Calculated properties

Within MACE-MPA-0 (machine-learned potential), Pd3SnSe5 [R3] is found to have a shear modulus (VRH average) of 20.09 GPa, a Young's modulus E in the Hill approximation of 53.96 GPa, a second-order elastic constant C11 of 92.66 GPa, a second-order elastic constant C12 of 43.83 GPa, a second-order elastic constant C13 of 43.53 GPa and a second-order elastic constant C33 of 72.62 GPa. Within r2SCAN, ZrMn11B [P1] is found to have a Fermi-level DOS projected onto Zr 4d orbitals (per eV per Zr atom) of 0.63, a Fermi-level DOS projected onto Mn 3d orbitals (per eV per Mn atom) of 0.35 and a Fermi-level DOS projected onto B 2p orbitals (per eV per B atom) of 0.17. HfSSe on InSe was studied in HSE06 with r2SCAN's spin-orbit shift, where its calculated band gap E_g of InSe equals 2.39 eV and its calculated band gap E_g of HfSSe equals 1.41 eV. Within PBEsol, AlBN2 [Pmn21] (at 4 GPa) is found to have a V/N of 7.9 A^3/atom. Within r2SCAN+rVV10, PdPoCl2 [P2_1/m] is found to have a ΔH_f of -0.69 eV atom⁻¹. The N 1s core level of YAl3N4 [Cm] was studied in HSE06, where its binding energy relative to the valence band maximum equals 393.86 eV. BaSrZn2O4 [Amm2] was studied in r2SCAN (remark: doubtful: the cell and its end members may not have kept one structure), where its formation energy referenced to the Cmcm phases of BaZnO2 and SrZnO2 equals 10.13 meV per atom. Within r2SCAN+rVV10, BaPd2SnSe4 [I-42m] is found to have an electronic density of states N(E_F) with SO coupling of 0.19 per eV per atom. Within r2SCAN, Y3PdIn3Ge2 [P-62m] is found to have a wavelength of the dip in R(λ) of 560 nm and a reflectance at the local minimum of the reflection spectrum of 47 %. MoO2F [Cm] was studied in HSE06, where its calculated E_gap equals 0.00 eV. Within r2SCAN, Pt4Ga3Ge [Pm] is found to have a modulus of rigidity (G) of 46.7 GPa, an elastic modulus of 125 GPa, a Poisson's ratio of 0.33, a mass density of 13.5 g/cm^3, a bulk modulus of elasticity of 106 GPa and a universal anisotropy of 2.3. CoAl2Cl8 [C2/c] was studied in r2SCAN+U+rVV10 (remark: without LO-TO splitting), where its highest Γ-point phonon frequency equals 549 cm-1. XeF3 [P2_1/c] was studied in r2SCAN+rVV10, where its E above hull equals 3 meV per atom, its cohesive energy equals 1.40 eV atom⁻¹, its mass density equals 4.42 g/cm^3 and its formation energy E_f calculated with spin–orbit coupling (SOC) equals -0.755 eV atom⁻¹. Within r2SCAN+rVV10, Ta2Te3 [P2_1/m] is found to have an ε_2^inter(0.5 eV) of 20, an ε_2^inter(0.75 eV) of 18, an ε_2^inter(1 eV) of 13, an ε_2^inter(1.25 eV) of 10, an ε_2^inter(1.5 eV) of 12 and an ε_2^inter(2 eV) of 9.8. Na4YbGe2Se6 [C2] was studied in r2SCAN, where its Yb 5d orbital occupancy per atom equals 1.5, its Yb 4f orbital occupancy per atom equals 13.8, its occupied Yb 4f band center relative to the valence band maximum equals -0.04 eV, its Ge 4s orbital occupancy per atom equals 1.3, its occupied Ge 4s band center relative to the valence band maximum equals -10.78 eV and its Ge 4p orbital occupancy per atom equals 2.3. Carbon incorporated on the nitrogen sublattice (C_N) in GaAlN2 [P3m1] (site 1b at 1/3 2/3 0.87, in the growth that favours it most) was studied in r2SCAN with HSE06 band edges, where its defect formation energy of the +3 charge state for E_F at the valence band edge equals 2.78 eV, its defect formation energy of the 0 charge state for E_F at the valence band edge equals 2.91 eV and its defect formation energy of the -1 charge state for E_F at the valence band edge equals 4.33 eV.